| Crystal | Symmetry | Method | Remark | Total spin moment [μB/formula unit] |
|---|---|---|---|---|
| tetragonal Pd5CeAs | #123 | r2SCAN | - | 0.00 |
| rhombohedral WMn6O12 | #148 | r2SCAN+U | - | 24.00 |
| cubic PaCsSe3 | #221 | r2SCAN | - | 0.00 |
| cubic Bi4YTm3 | #221 | r2SCAN | 4f moments left out | 0.00 |